ThOTe (space group P4/nmm)
functional: LDA
unit cell volume (6 atoms): 124.2 Å³

orthorhombic Nb5Si (space group Cmmm)
functional: PBEsol
unit-cell volume: 201.1 Å³
number of formula units Z: 2
volume per atom: 16.76 Å³

Al5NPAs3 (space group Cm)
functional: GFN1-xTB (tight binding)
volume of the conventional unit cell (Z = 2): 383.7 Å³

trigonal Sn23Co6Ho7 (space group P-3m1)
functional: r2SCAN
unit-cell volume (36 atoms): 790.9 Å³

orthorhombic PtTaSi (space group Pnma)
functional: PET-OMat-S (machine-learned potential)
unit-cell volume: 183.6 Å³
number of formula units Z: 4

trigonal InCdRbBr6 (space group P312)
functional: PBEsol
unit cell volume: 324.8 Å³
number of formula units Z: 1

triclinic BiSb3P4Te4 (space group P1)
functional: r2SCAN+D3(BJ)
cell volume (12 atoms): 379.6 Å³
volume per atom: 31.64 Å³

rhombohedral Pt2HfS6 (space group R-3)
functional: PET-OMAD-S+D3(BJ) (machine-learned potential)
remark: doubtful: it relaxed to a cell whose proportions differ from the given one's by over 8%
cell volume V (hexagonal axes): 484.3 Å³
number of formula units Z: 3
volume per atom: 17.94 Å³

cubic Pb3Sr (space group Pm-3m)
functional: r2SCAN
volume of the unit cell (Z = 1): 125.5 Å³

PdSe2 (space group Pa-3)
functional: r2SCAN+rVV10
volume of the unit cell (Z = 4): 239.7 Å³

Ti3NbNi2 (space group Fmm2)
functional: r2SCAN+rVV10
unit cell volume: 352.9 Å³
number of formula units Z: 4

cubic InAl3P4 (space group P-43m)
functional: PBE+D3
conventional cell volume: 174.2 Å³
number of formula units Z: 1
volume per atom: 21.77 Å³

hexagonal Bi2GaZr3Hf3 (space group P-62m)
functional: MACE-MPA-0 (machine-learned potential)
cell volume V (Z = 1): 200.9 Å³

monoclinic BiSn2Nb (space group C2)
functional: r2SCAN+rVV10
unit-cell volume (Z = 40): 4261 Å³

rhombohedral ZnNi2AgSc4 (space group R-3m)
functional: BEEF-vdW
unit cell volume (hexagonal axes): 429.8 Å³
number of formula units Z: 3

Cs2MnSnCl6 (space group Fm-3m)
functional: r2SCAN
cell volume (40 atoms): 1211 Å³

rhombohedral AlCo3Y2 (space group R-3m)
functional: PET-OMat-S (machine-learned potential)
volume of the conventional unit cell (hexagonal axes): 288.5 Å³
number of formula units Z: 3

NiCr3O6 (space group R3)
functional: r2SCAN+U
unit cell volume (hexagonal axes, 30 atoms): 288.9 Å³

tetragonal FeRh4 (space group I4/m)
functional: PBEsol
remark: not the ground state
unit cell volume: 131.6 Å³
number of atoms in the cell: 10

monoclinic HgPbBaO2Br2 (space group Cm)
functional: r2SCAN
unit-cell volume (Z = 2): 353.7 Å³

monoclinic Ta2Ge3 (space group C2/m)
functional: PET-OMat-S (machine-learned potential)
unit-cell volume (10 atoms): 168.3 Å³
volume per atom: 16.83 Å³

rhombohedral AlInSb2 (space group R3m)
functional: PBEsol
unit cell volume (hexagonal axes): 763.5 Å³
number of formula units Z: 6

monoclinic ZnAg2GeSe4 (space group C2)
functional: r2SCAN
unit cell volume (16 atoms): 397.1 Å³
volume per atom: 24.82 Å³

orthorhombic AlFe2O4 (space group Imma)
functional: r2SCAN+U
unit cell volume (Z = 4): 286.4 Å³